CaCH2O3Cl (C2/m, #12) | PBEsol | unit cell volume (32 atoms) 369.7 Å³
Mn5Te4 (manganese telluride) (I4/m, #87) | MACE-MPA-0 (machine-learned potential) | unit cell volume (18 atoms) 362.8 Å³ | volume per atom 20.15 Å³
MgHgS2 (magnesium mercury sulfide) (P3m1, #156) | MACE-MPA-0+D3(BJ) (machine-learned potential) | unit cell volume 96.73 Å³ | number of formula units Z 1
Au2Al (P-62m) | HISS | unit cell volume 148.0 Å³ | number of atoms in the cell 9
CeCoNiAs2 (cerium cobalt nickel arsenide) (P4/nmm, #129) | PBEsol | unit cell volume 156.0 Å³ | number of formula units Z 2 | volume per atom 15.60 Å³
Cu2NbO4F (P21/c) | r2SCAN | unit cell volume 377.0 Å³ | number of formula units Z 4
NaAgTe (sodium silver telluride) (P63/mmc, #194) | r2SCAN | unit cell volume 158.3 Å³ | number of formula units Z 2
Ti-Rh-Al compound Ti2RhAl5 (Cmmm, #65) | PBEsol | unit cell volume 238.6 Å³ | number of atoms in the cell 16
V4ZrC4 (vanadium zirconium carbide) (I4/m, #87) | N12 | unit cell volume (Z = 2) 185.2 Å³ | volume per atom 10.29 Å³
Y-Pu-Ru compound Y2PuRu (P4/mmm, #123) | PBE | unit cell volume (Z = 1) 102.8 Å³ | volume per atom 25.70 Å³
Ru-Ni compound Ru3Ni (P-6m2, #187) | r2SCAN | unit cell volume 51.75 Å³ | number of formula units Z 1
Ta-Mo-Co compound TaMoCo2 (P21/m, #11) | PBEsol | unit cell volume (8 atoms) 104.8 Å³ | volume per atom 13.10 Å³
Ag-Au-Sn compound AgAu2Sn (Cmc21, #36) | SevenNet-0 (machine-learned potential) (remark: doubtful: it relaxed to a cell whose proportions differ from the given one's by over 8%) | unit cell volume (16 atoms) 329.3 Å³
InGa3Sb3As (P3m1) | BEEF-vdW | unit cell volume 245.6 Å³ | number of atoms in the cell 8
In2AlSb3 (indium aluminum antimonide) (P3m1, #156) | MACE-MPA-0 (machine-learned potential) | unit cell volume 407.7 Å³ | number of formula units Z 2 | volume per atom 33.97 Å³
Rb2NaInCl4 (rubidium sodium indium chloride) (P2/m, #10) | PBEsol | unit cell volume 246.1 Å³ | number of atoms in the cell 8 | volume per atom 30.77 Å³
Tb2Ba3O5I2 (P42/mnm, #136) | r2SCAN+rVV10 | unit cell volume (48 atoms) 1099 Å³
zinc-blende cadmium telluride (F-43m, #216) | rSCAN | unit cell volume (Z = 4) 279.9 Å³ | volume per atom 34.99 Å³
A15 Ta3Si | PBE | unit cell volume 134.7 Å³ | number of atoms in the cell 8
La3RuSb (Pnma) | r2SCAN+rVV10 | unit cell volume 599.0 Å³ | number of formula units Z 4
Ag2BeSnSeS3 (Cm) | r2SCAN+rVV10 | unit cell volume (Z = 2) 344.8 Å³
Cs3PbF6 (cesium lead fluoride) (P21/c, #14) | r2SCAN | unit cell volume (20 atoms) 488.8 Å³
Lu2AgH2 (I4/mmm) | r2SCAN+D3 | unit cell volume (Z = 2) 147.5 Å³
BN (P-6m2) | r2SCAN+rVV10 | unit cell volume 34.96 Å³ | number of formula units Z 2
Nb-Ir-Rh-Al compound Nb4IrRhAl6 (P-3m1, #164) | r2SCAN | unit cell volume 184.8 Å³ | number of formula units Z 1
AcCN2F (P21/m, #11) | SevenNet-0 (machine-learned potential) | unit cell volume (10 atoms) 151.9 Å³
OsOBrCl (Imm2, #44) | r2SCAN+rVV10 | unit cell volume 155.8 Å³ | number of formula units Z 2
TiNb5C6 (titanium niobium carbide) (C2/m, #12) | r2SCAN | unit cell volume (Z = 2) 265.7 Å³
In3GaP4 (P-43m) | PET-OMat-S (machine-learned potential) | unit cell volume (8 atoms) 199.7 Å³
Bi4V2O11 (bismuth vanadium oxide) (P21/c, #14) | r2SCAN | unit cell volume (34 atoms) 491.3 Å³
PtHfSe2Te2 (Pm, #6) | LDA | unit cell volume (Z = 1) 142.2 Å³
Nb-Pd-In compound NbPd3In2 (P4/mmm, #123) | r2SCAN | unit cell volume (Z = 1) 101.9 Å³